Calculated properties

Ir3Rh (Pm-3m) was studied in PBE, where its volume of the conventional unit cell equals 57.35 Å³ and its number of atoms in the cell equals 4.

Within r²SCAN+D3(BJ), Sb3InTe6 (R3m) is found to have a volume of the conventional unit cell (hexagonal axes, Z = 3) of 969.0 Å³ and a volume per atom of 32.30 Å³.

Within r2SCAN, Ag3PO4 (P-43n) is found to have a cell volume (16 atoms) of 217.8 Å³ and a volume per atom of 13.61 Å³.

SrMgS4 (I222) was studied in PBEsol, where its unit-cell volume equals 254.1 Å³ and its number of atoms in the cell equals 12.

SnSe2 (tin(IV) selenide) (R-3m) was studied in HSE06+D3, where its unit-cell volume (hexagonal axes, Z = 3) equals 226.9 Å³.

Within MACE-MPA-0 (machine-learned potential), La2CoIr5Rh4 (Immm) is found to have a unit cell volume (Z = 2) of 422.1 Å³ and a volume per atom of 17.59 Å³.

Within optB88-vdW, TiSe2 (titanium(IV) selenide) (R-3m) is found to have a unit cell volume (hexagonal axes) of 213.2 Å³ and a number of formula units Z of 3.

Na2ZnSiTe4 (I-4) was studied in HSE06, where its cell volume V (16 atoms) equals 532.2 Å³.

TiO(SO4) (P4/n) was studied in r²SCAN+D4, where its volume of the conventional unit cell equals 155.7 Å³, its number of formula units Z equals 2 and its volume per atom equals 11.12 Å³.

Within rev-vdW-DF2, In2Zn2O5 (P-3m1) is found to have a unit-cell volume of 109.1 Å³ and a number of formula units Z of 1.

δ-caesium lead iodide was studied in LDA, where its cell volume (20 atoms) equals 819.6 Å³.

HfAu2In (Fm-3m) was studied in vdW-DF2, where its cell volume equals 343.6 Å³ and its number of atoms in the cell equals 16.